[r2SCAN] Ag3BS3 (space group C2/c): m*h,b = 0.83 m0, mh* (7° from a*) = 1.3 m0, hole effective mass at 7° from the c axis = 7.0 m0
[r2SCAN+rVV10] C9H14N3O10S3Sm (space group P-1): effective hole mass 20° away from the [110] direction = 3.5 m0, m* of holes at 20° from the a-axis = 18 m0
[r2SCAN+rVV10] MoO2F2 (space group Pmc21): m*h,b = 1.0 m0, hole eff. mass (c direction) = 1.7 m0
[r2SCAN+U+rVV10] CsScVBr6 (space group P312): hole eff. mass (ab plane) = 28 m0
[r2SCAN+rVV10] C12H12N2S2 (space group P2_1): m*h,b = 2.9 m0, hole effective mass at 14° from the c* axis = 3.4 m0, m* of holes at 14° from the a-axis = 8.2 m0
[r2SCAN] MoLaO4Cl (space group P2_1/c): m*h,b = 0.93 m0, hole eff. mass (c direction) = 1.9 m0
[r2SCAN] GaCoTb3S7 (space group P6_3): hole eff. mass (ab plane) = 11 m0, hole eff. mass (c direction) = 2.4 m0
[r2SCAN+rVV10] SrZnSbI (space group R-3m): hole eff. mass (ab plane) = 0.41 m0
[r2SCAN] Ca2Sr2BaF10 (space group I4/mmm): hole eff. mass (ab plane) = 15 m0, hole eff. mass (c direction) = 10 m0
[r2SCAN] Be3P2 (space group P42/nmc): hole eff. mass (ab plane) = 0.38 m0, hole eff. mass (c direction) = 0.39 m0
[r2SCAN] Sc2(TeO3)3 (space group P63/m): hole eff. mass (ab plane) = 6.4 m0, hole eff. mass (c direction) = 20 m0
[r2SCAN] CdMnS2 (space group P3m1): hole eff. mass (ab plane) = 2.8 m0, hole eff. mass (c direction) = 1.4 m0
[r2SCAN+rVV10] K2Cs2OBr2 (space group I4/mmm): hole eff. mass (ab plane) = 1.5 m0
[r2SCAN+rVV10] Cs2MgSiS4 (space group Fddd): a-axis hole mass mh,a = 1.6 m0, m*h,b = 1.7 m0, hole eff. mass (c direction) = 14 m0
[r2SCAN] Bi2ZnPtO6 (space group P21/c): m* of holes at 18° from the a-axis = 1.2 m0, hole effective mass at 18° from the c* axis = 3.8 m0, m*h,b = 5.0 m0
[r2SCAN+rVV10] V(CN2)F (space group Cmcm): a-axis hole mass mh,a = 2.3 m0, hole eff. mass (c direction) = 2.7 m0, m*h,b = 7.2 m0
[r2SCAN] NaLa2C3O9F (space group P-6m2): hole eff. mass (ab plane) = 1.4 m0
[r2SCAN+rVV10] C17H12F4O (space group P-1): hole effective mass at 16° from the c* axis = 0.89 m0, effective hole mass 20° away from the [1−10] direction = 6.7 m0, effective hole mass 25° away from the [11−1] direction = 34 m0
[r2SCAN+rVV10] C5H5AgN2O2 (space group P2_1/c): hole effective mass at 3° from the c axis = 2.2 m0, mh* (3° from a*) = 3.1 m0
[r2SCAN+rVV10] GdLiNa2Br6 (space group R3): hole eff. mass (ab plane) = 4.0 m0, hole eff. mass (c direction) = 1.2 m0
[r2SCAN] BeP2 (space group C2/c): m*h,b = 0.35 m0, m* of holes at 3° from the a-axis = 0.35 m0, hole effective mass at 3° from the c* axis = 0.43 m0
[r2SCAN+U] VTa2Ba3O9 (space group P-3m1): hole eff. mass (ab plane) = 1.8 m0, hole eff. mass (c direction) = 32 m0
[r2SCAN+U] Na2MgMn2O6 (space group R-3): hole eff. mass (ab plane) = 8.7 m0, hole eff. mass (c direction) = 17 m0
[r2SCAN+rVV10] KCaBiCl6 (space group P-31c): hole eff. mass (ab plane) = 19 m0, hole eff. mass (c direction) = 21 m0
[r2SCAN+U] CrMn2Li5O8 (space group C2/m): m*h,b = 7.0 m0, hole eff. mass (c direction) = 9.9 m0
[r2SCAN] K2(H2O2)(C2O4) (space group C2/c): a-axis hole mass mh,a = 11 m0, m*h,b = 17 m0
[r2SCAN] Al11O15N (space group P1): mh* (11° from a*) = 1.4 m0, hole effective mass at 32° from the c axis = 7.2 m0, mh* (29° from b) = 50 m0
[r2SCAN+rVV10] InRbBr2 (space group P4/mmm): hole eff. mass (ab plane) = 0.34 m0, hole eff. mass (c direction) = 0.33 m0
[r2SCAN+rVV10] CsNpGeI6 (space group C2): mh* (8° from a*) = 33 m0
[r2SCAN+U] Au2MnF8 (space group P2_1/c): hole effective mass at 5° from the c axis = 21 m0, m*h,b = 26 m0
[r2SCAN] Mg2Sr2GeSi (space group P-6m2): hole eff. mass (ab plane) = 0.93 m0, hole eff. mass (c direction) = 0.077 m0
[r2SCAN+rVV10] NpSe4Cl6 (space group P-1): effective hole mass 15° away from the [01−1] direction = 8.4 m0, mh* (25° from a*) = 12 m0, effective hole mass 6° away from the [1−1−1] direction = 21 m0